DFT results

With r2SCAN+rVV10, we obtain for K2 Li2 Sn1 Te4 (Fmm2) an incompressibility of 20 GPa. Calculations on Co4 Fe6 Ni1 Pd1 (C2/m) with PET-OMat-S (machine-learned potential) yield a wavenumber of the lowest-lying optical phonon at the Brillouin zone centre (negative if imaginary) of -86.46 cm-1. Calculations on the (001) facet of Cu1 Gd2 O14 S2 Te2 (P$\bar{1}$) (top layer Gd, then O, from the bulk band edges) with r2SCAN yield an E$_{vac}$ − E$_{CBM}$ of 4.8 eV. With PBEsol, we obtain for Cu1 S1 Se2 Sn1 Y1 (Cc) (+2.4% biaxial strain in the (100) plane) an elastic strain energy of 7.446 meV atom⁻¹ and a mean biaxial stress (tension positive) of 2.124 GPa. Calculations on Pt1 Ta1 (Pmma) with optB86b-vdW (remark: doubtful: the average over energy may be far from the value at the Fermi level itself, and can even change the other way) yield a density of states within about 0.2 eV of the Fermi energy of 0.828 states/eV per atom. Calculations on O4 Pb1 Zr1 (I4$_1$/a) with r2SCAN yield a Raman shift Δν̃ of the most intense peak of 653 cm-1, a percentage share of the strongest Raman line in the spectrum's area of 55, an absolute Raman scattering efficiency of the strongest line of 4000 ×10⁻⁹ per cm per sr, a Raman efficiency (total) of 7300 ×10⁻⁹ per cm per sr and a mean ε$_∞$ of 6.04. Calculations on Tl$_2$MnF$_5$·H$_2$O (Cmcm) with r2SCAN+U+rVV10 yield a T$_{ord}$ (mean field) of 157 K and a Weiss temperature θ$_W$ of -159 K. When it is measured, the Curie-Weiss temperature is -470 K (magnetic susceptibility). Calculations on Ag2 Ba3 S4 (C2/m) with r2SCAN+rVV10 yield a phonon free energy at 50 K of 23 meV atom⁻¹, a phonon free energy at 100 K of 17 meV atom⁻¹, a phonon free energy at 200 K of -8 meV atom⁻¹, a phonon free energy at 298 K of -45 meV atom⁻¹, a phonon free energy at 600 K of -202 meV atom⁻¹ and a phonon free energy at 1000 K of -469 meV atom⁻¹. With r2SCAN, we obtain for Ca1 Sc2 Se3 (P$\bar{3}$m1) a magnetization M of 0.0 μB per atom. With r2SCAN+rVV10, we obtain for the orthorhombic LaCrO3(100)/cubic CdTe(110) interface an ideal work of separation (W$_{sep}$) of 0.73 J/m2, a shortest interatomic distance across the interface of 2.21 Å and an interfacial dipole energy of -0.54 eV. Calculations on H4 Mg1 Ni1 Yb1 (P2$_1$3) with r2SCAN yield a largest longitudinal component of the piezoelectric stress tensor in any direction of 0.13 C/m2, an effective d$_{33}$ along the optimum direction of 1.6 pC/N, a largest shear component of the piezoelectric strain tensor of 2.7 pC/N, a magnitude of the hydrostatic piezoelectric strain constant of 0.0 pC/N, a highest longitudinal piezoelectric coefficient g of 4.3 mV m/N and a maximum thickness-mode electromechanical coupling coefficient k_t² of 0.0 %. Calculations on Ba1 Cl1 Se1 (Immm) with HSE06 yield a calculated energy gap of 2.2 eV. Calculations on Bi1 In1 Se3 (R3m) with r2SCAN+rVV10 yield a percent change in lattice parameter a per 1% change in volume of 0.15 and a percent expansion of the c axis for 1% volume expansion of 0.70. With r2SCAN, we obtain for Al9 Au4 La11 (Cmmm) a number of 3p electrons per aluminum atom in filled states of 2.0 and a mean energy of the filled aluminum 3p states measured from the Fermi level of -1.68 eV. With HSE06+SOC, we obtain for hole carriers in Bi6 Ca1 O20 P4 (P$\bar{1}$) (remark: The holes are so heavy that they may hop rather than move in bands, which the calculation assumes) a thermopower at 600 K for a doping level of 1e+18 cm⁻³ of 778 μV K⁻¹, a thermopower at 600 K for a doping level of 1e+19 cm⁻³ of 579 μV K⁻¹, a thermopower at 600 K for a doping level of 1e+20 cm⁻³ of 381 μV K⁻¹ and a thermopower at 600 K for a doping level of 1e+21 cm⁻³ of 183 μV K⁻¹. With PET-MAD-S 1.6 (machine-learned potential), we obtain for the neutral V$_\text{Ca}$ defect in Ba1 Ca1 Ga2 Pt2 (P$\bar{3}$m1) (24-atom cell, from the pure elements) (remark: doubtful: it relaxed to a cell whose proportions differ from the given one's by over 8%) a formation enthalpy of 3.5 eV. With r2SCAN and r2SCAN+rVV10, we obtain for Sr2Ca2BiSbO (I4mm) a largest component of the Pockels tensor of 1.14 pm/V, a largest EO figure of merit n³r of 26.2 pm/V and a largest electro-optic n³r normalised to the permittivity along the field of 1.33 pm/V. Calculations on F6 Fr3 Sc1 (I4/m) with r2SCAN yield a heat of formation of -3.5 eV atom⁻¹. Calculations on Ruddlesden-Popper cesium tetrachlorocadmate with r2SCAN+rVV10 shifted to the HSE06 gap yield a direct optical absorption onset E$_{onset}$ at 1 μm⁻¹ of 5.08 eV, a calculated onset energy in excess of the band gap E$_g$ of 0.54 eV, a direct optical absorption onset E$_{onset}$ at 10 μm⁻¹ of 5.56 eV, a direct-transition absorption coefficient α(589 nm) of 0.00 per μm and an ideal PCE at 0.5 μm absorber thickness (direct transitions only) of 0.0 %. With r2SCAN+U, we obtain for Co1 Li2 O6 Si2 (Fdd2) a T$_{ord}$ (mean field) of 6.1 K and a Weiss temperature θ$_W$ of -6.0 K. With r2SCAN, we obtain for Ge1 Mn2 V1 (Fm$\bar{3}$m) a magnetization M of 1.2 μB per atom. With HSE06, we obtain for CuPd2F11 (Ibam) a calculated E$_g$ (one spin channel) of 3.74 eV. Calculations on ordered Na$_{0.5}$Li$_{2.5}$P (P4/mmm) with r2SCAN+rVV10 yield a D$_{calc}$ of 1.77 g cm⁻³, a formation energy with respect to competing phases of 35 meV atom⁻¹ and a cohesive energy of the solid of 2.74 eV atom⁻¹. Calculations on C18H20Cl6N2Si2 (P-1) with r2SCAN+rVV10 yield an E$_{hull}$ of 148 meV atom⁻¹, a cohesive energy of the solid of 4.72 eV atom⁻¹ and a D$_{calc}$ of 1.54 g cm⁻³. With r2SCAN, we obtain for TiAuIn (F-43m) (at 300 K) a phonon thermal conductivity of 13 W m-1 K-1, a phonon thermal conductivity of the isotopically pure crystal of 13 W m-1 K-1, a κ$_{ph}$ with boundary scattering for 100 nm grains of 5.5 W m-1 K-1, a lattice thermal diffusivity of 6.9 mm²/s, a volumetric heat capacity at constant volume of 1.90 MJ/(m³ K) and an anharmonic linewidth/frequency (heat-capacity-weighted, %) of 0.81. Calculations on Ca2Ag (I4/mcm) with PBEsol yield a density of states within about 0.2 eV of the Fermi energy of 0.771 states/eV per atom, a Hill shear modulus of 13.52 GPa, a VRH Young's modulus of 35.52 GPa, an elastic modulus C$_{11}$ of 51.45 GPa, an elastic modulus C$_{12}$ of 24.17 GPa and an elastic modulus C$_{13}$ of 22.95 GPa. Calculations on F14 H2 Mg1 Sb2 (Pnma) with r2SCAN yield a magnesium electric field gradient (V$_{zz}$) of -0.52 ×10²¹ V/m², a η of the EFG at Mg of 0.57, an abs(C$_Q$) for Mg of 2.51 MHz, a position of the highest-frequency peak in the magnesium NQR spectrum of 0.712 MHz, a hydrogen electric field gradient (V$_{zz}$) of 3.30 ×10²¹ V/m² and a η of the EFG at H of 0.01. With PBEsol, we obtain for boron arsenide (R$\bar{3}$m) a calculated energy gap of 0.1 eV. In the lab, BAs (F-43m) shows a band gap of 1.8 eV (approximate value). Calculations on CuMn5Se8 (F-43m) with r2SCAN yield an average volume of copper atoms by Bader partitioning of 15.4 Å³, an average volume of manganese atoms by Bader partitioning of 11.9 Å³ and an average volume of selenium atoms by Bader partitioning of 28.1 Å³. With r2SCAN+rVV10, we obtain for amorphous Sn38Ga26In20Zn16 oxide (remark: a learned potential made the glass; this method failed its lab check; its conductivities tend to be low) an Allen-Feldman thermal conductivity at 600 K of 0.932 W m-1 K-1. Calculations on Fe1 Mg5 Pd4 (P4/mmm) with r2SCAN yield a magnetization M of 0.3 μB per atom. With r2SCAN, we obtain for Co2IrGa (F-43m) a heat of formation of -0.1 eV atom⁻¹.